Simulation summary

## titanium tetranitrate (P2_1/c)
BSE on r²SCAN results
X-ray linear dichroism (XLD) at the nitrogen K edge: 16.23 Mb
redshift of the first nitrogen K-edge peak from the conduction band onset by the Bethe-Salpeter equation: 5.4 eV